DFT results

MnSnF4 (#36) was studied in the RPA on the spins' coupling (on r²SCAN+U's orbitals), where its lead of parallel spins by the RPA equals -12 meV per magnetic atom.